Simulation summary

r2SCAN+rVV10 run on Cl₆In₂Ta (I4/mmm) finished: energy offset ΔE to the next same-spin valence band = 2.31 eV